We ran HSE06+D3 on CdZnSeS (R3m) and found that its unit cell volume (hexagonal axes, 12 atoms) is 279.6 Å³.